Simulation summary

hybrid DFT (HSE06) gives a complex of Ca on the Ga site and Sn on the Ga site in GaN a binding energy for Ca_Ga^0 + Sn_Ga^+1 → (Ca_Ga-Sn_Ga)^+1 (energy cost of separating the pair) of 0.18 eV and a binding energy for Ca_Ga^-1 + Sn_Ga^+1 → (Ca_Ga-Sn_Ga)^0 (energy cost of separating the pair) of 0.44 eV.

PBE0 predicts that Li on Be's site next to Li on Be's site in wurtzite BeO (P63mc) has a binding energy for Li_Be^-1 + Li_Be^0 → (Li_Be-Li_Be)^-1 (energy cost of separating the pair) of 0.44 eV and a binding energy for Li_Be^-1 + Li_Be^-1 → (Li_Be-Li_Be)^-2 (energy cost of separating the pair) of -0.82 eV.

hybrid DFT (HSE06) predicts that Nb on Hf's site next to Zr on Hf's site in monoclinic HfO2 (P21/c) has a binding energy for Nb_Hf^+1 + Zr_Hf^0 → (Nb_Hf-Zr_Hf)^+1 (energy cost of separating the pair) of 0.01 eV, a binding energy for Nb_Hf^0 + Zr_Hf^0 → (Nb_Hf-Zr_Hf)^0 (energy cost of separating the pair) of 0.01 eV and a binding energy for Nb_Hf^-1 + Zr_Hf^0 → (Nb_Hf-Zr_Hf)^-1 (energy cost of separating the pair) of 0.03 eV.

PBE0 predicts that a complex of Sr on the La site and a La monovacancy in hexagonal La2O3 (P-3m1) (remark: the host may rearrange around Sr_La–v_La(0); the host may rearrange around v_La(0)) has a binding energy for Sr_La^0 + V_La^0 → (Sr_La-V_La)^0 (energy cost of separating the pair) of 1.22 eV.

hybrid DFT (HSE06) gives a complex of substitutional Al and substitutional As in Si a binding energy for Al_Si^-1 + As_Si^+1 → (Al_Si-As_Si)^0 (energy cost of separating the pair) of 0.82 eV.

hybrid DFT (HSE06) gives La on Hf's site next to La on Zr's site in HfZrO4 (Pc) (an ordered alloy) a binding energy for Fermi level in the middle of the gap (energy cost of separating the pair) of -0.06 eV, a binding energy for Fermi level at the conduction band minimum (energy cost of separating the pair) of -0.06 eV and a binding energy for neutral pair from neutral constituents (energy cost of separating the pair) of 0.80 eV.

hybrid DFT (HSE06) predicts that a complex of a Zn-on-Ga antisite defect and an In monovacancy in InGaZnO4 (P2/m) (long-range-ordered alloy) (remark: the host may rearrange around Zn_Ga–v_In(-1); Zn_Ga–v_In can rearrange into a lower defect) has a binding energy for Fermi level in the middle of the gap (energy cost of separating the pair) of 0.04 eV.

hybrid DFT (HSE06) predicts that a complex of Te on the As site and an As monovacancy in AlAs (remark: Te_As–v_As can rearrange into a lower defect) has a binding energy for Fermi level at the valence band maximum (energy cost of separating the pair) of -0.74 eV, a binding energy for Fermi level in the middle of the gap (energy cost of separating the pair) of 0.17 eV and a binding energy for neutral pair from neutral constituents (energy cost of separating the pair) of 1.54 eV.

hybrid DFT (HSE06) gives Ga on Sb's site next to Ga on Sb's site in zinc-blende GaSb (F-43m) (remark: Ga_Sb(-1) may not be converged) a binding energy for Ga_Sb^-1 + Ga_Sb^-1 → (Ga_Sb-Ga_Sb)^-2 (energy cost of separating the pair) of 0.17 eV and a binding energy for Ga_Sb^-2 + Ga_Sb^-1 → (Ga_Sb-Ga_Sb)^-3 (energy cost of separating the pair) of -0.24 eV.

PBE0 gives a complex of Ga on the Zr site and Ti on the Zr site in monoclinic ZrO2 (P21/c) (remark: a level of Ga_Zr–Ti_Zr may be missing) a binding energy for Ga_Zr^0 + Ti_Zr^0 → (Ga_Zr-Ti_Zr)^0 (energy cost of separating the pair) of 0.18 eV, a binding energy for Ga_Zr^-1 + Ti_Zr^0 → (Ga_Zr-Ti_Zr)^-1 (energy cost of separating the pair) of 0.14 eV, a binding energy for Ga_Zr^-1 + Ti_Zr^-1 → (Ga_Zr-Ti_Zr)^-2 (energy cost of separating the pair) of -0.10 eV and a binding energy for Ga_Zr^-1 + Ti_Zr^-2 → (Ga_Zr-Ti_Zr)^-3 (energy cost of separating the pair) of -0.16 eV.

hybrid DFT (HSE06) predicts that a complex of Ti on the Si site and a Si monovacancy in 4H-SiC (remark: Ti_Si–v_Si(-4) may not be converged; Ti_Si–v_Si can rearrange into a lower defect; v_Si(-4) may not be converged; v_Si can rearrange into a lower defect) has a binding energy for Fermi level at the conduction band minimum (energy cost of separating the pair) of 0.50 eV.

DFT (r2SCAN) gives a complex of Se on the As site and Si on the Ga site in GaAs a binding energy for Se_As^+1 + Si_Ga^+1 → (Se_As-Si_Ga)^+2 (energy cost of separating the pair) of -0.56 eV.

DFT (r2SCAN) gives a complex of N on the O site and the H interstitial in tetragonal GeO2 (remark: N_O–H_i(+6) can rearrange into a lower defect; N_O–H_i(+6) may not be converged; the host may rearrange around N_O–H_i(+6); N_O(+5) can rearrange into a lower defect; N_O(+5) may not be converged; the host may rearrange around N_O(+5)) a binding energy for N_O^+5 + H_i^+1 → (N_O-H_i)^+6 (energy cost of separating the pair) of -1.12 eV.

PBE0 predicts that a complex of Be on the B site and a B monovacancy in hexagonal BN (remark: Be_B–v_B(-4) may not be converged; Be_B–v_B can rearrange into a lower defect; v_B(-3) may not be converged; v_B can rearrange into a lower defect) has a binding energy for Be_B^-1 + V_B^-3 → (Be_B-V_B)^-4 (energy cost of separating the pair) of -1.49 eV.

hybrid DFT (HSE06) gives a complex of Be on the Al site and an Al monovacancy in AlN (remark: Be_Al–v_Al can rearrange into a lower defect; v_Al can rearrange into a lower defect) a binding energy for Be_Al^0 + V_Al^0 → (Be_Al-V_Al)^0 (energy cost of separating the pair) of 0.70 eV, a binding energy for Be_Al^-1 + V_Al^0 → (Be_Al-V_Al)^-1 (energy cost of separating the pair) of 0.18 eV, a binding energy for Be_Al^-1 + V_Al^-1 → (Be_Al-V_Al)^-2 (energy cost of separating the pair) of -0.07 eV and a binding energy for Be_Al^-1 + V_Al^-2 → (Be_Al-V_Al)^-3 (energy cost of separating the pair) of -0.52 eV.

PBE0 predicts that a complex of N on the O site and N on the O site in bixbyite Sc2O3 (remark: the host may rearrange around N_O–N_O(+4)) has a binding energy for N_O^+2 + N_O^+2 → (N_O-N_O)^+4 (energy cost of separating the pair) of 2.71 eV.

hybrid DFT (HSE06) gives a complex of N on the O site and Ti on the Ga site in beta-Ga2O3 a binding energy for Fermi level in the middle of the gap (energy cost of separating the pair) of 0.17 eV, a binding energy for Fermi level at the conduction band minimum (energy cost of separating the pair) of -0.11 eV and a binding energy for neutral pair from neutral constituents (energy cost of separating the pair) of 1.60 eV.

hybrid DFT (HSE06) predicts that a complex of Ca on the Al site and the Cu interstitial in corundum (Al2O3) (remark: Ca_Al–Cu_i(+3) may not be converged) has a binding energy for Fermi level at the valence band maximum (energy cost of separating the pair) of -0.23 eV.

hybrid DFT (HSE06) gives a complex of Ca on the Y site and the H interstitial in cubic Y2O3 (Ia-3) a binding energy for Fermi level in the middle of the gap (energy cost of separating the pair) of 0.47 eV, a binding energy for Fermi level at the conduction band minimum (energy cost of separating the pair) of -0.29 eV and a binding energy for neutral pair from neutral constituents (energy cost of separating the pair) of 5.05 eV.

hybrid DFT (HSE06) gives a complex of Al on the Si site and P on the Si site in zircon (ZrSiO4) a binding energy for Fermi level at the valence band maximum (energy cost of separating the pair) of -0.15 eV, a binding energy for Fermi level in the middle of the gap (energy cost of separating the pair) of 0.26 eV and a binding energy for neutral pair from neutral constituents (energy cost of separating the pair) of 5.62 eV.

DFT (r2SCAN) gives a complex of C on the O site and Ga on the In site in bixbyite In2O3 a binding energy for C_O^+2 + Ga_In^0 → (C_O-Ga_In)^+2 (energy cost of separating the pair) of 1.17 eV.

DFT (r2SCAN) predicts that a complex of substitutional N and the O interstitial in Ge has a binding energy for N_Ge^+1 + O_i^0 → (N_Ge-O_i)^+1 (energy cost of separating the pair) of 0.73 eV, a binding energy for N_Ge^0 + O_i^0 → (N_Ge-O_i)^0 (energy cost of separating the pair) of 0.78 eV and a binding energy for N_Ge^-1 + O_i^0 → (N_Ge-O_i)^-1 (energy cost of separating the pair) of 0.84 eV.

hybrid DFT (HSE06) predicts that a complex of B on the Si site and a Si monovacancy in zincblende SiGe (long-range-ordered alloy) (remark: B_Si–v_Si can rearrange into a lower defect; B_Si(-1) can rearrange into a lower defect) has a binding energy for B_Si^-1 + V_Si^+1 → (B_Si-V_Si)^0 (energy cost of separating the pair) of 0.45 eV, a binding energy for B_Si^-1 + V_Si^0 → (B_Si-V_Si)^-1 (energy cost of separating the pair) of 0.20 eV and a binding energy for B_Si^-1 + V_Si^-1 → (B_Si-V_Si)^-2 (energy cost of separating the pair) of -0.26 eV.

hybrid DFT (HSE06) gives a complex of substitutional S and substitutional Si in C (Fd-3m) a binding energy for Fermi level at the valence band maximum (energy cost of separating the pair) of -0.53 eV, a binding energy for Fermi level in the middle of the gap (energy cost of separating the pair) of -0.59 eV, a binding energy for Fermi level at the conduction band minimum (energy cost of separating the pair) of -0.01 eV and a binding energy for neutral pair from neutral constituents (energy cost of separating the pair) of -0.20 eV.